DFT results

- orthorhombic cesium perrhenate(011) surface, outermost layer half a plane of O, subsurface Re, half a plane of O and O: DFT (r2SCAN) theoretical band gap at the surface 4.46 eV
- trigonal Se1 Sr3 Te2(10-11) surface in P-3m1, outermost layer half a plane of Se, subsurface Sr: r2SCAN+rVV10 theoretical band gap at the surface 2.08 eV
- orthorhombic Na5 O5 V1(111) surface in Pbcm, outermost layer half a plane of Na4O2, subsurface 2 Na: DFT (r2SCAN) theoretical band gap at the surface 2.04 eV
- Cs4B9S9 in P-1, (100) surface, ending in Cs3S over S: DFT (r2SCAN) theoretical band gap at the surface 3.46 eV
- tetragonal Ga4 Ge1 Sb2 Te1(001) surface in I-42m, outermost layer half a plane of Sb, subsurface 2 Ga: r2SCAN+rVV10 theoretical band gap at the surface 0.56 eV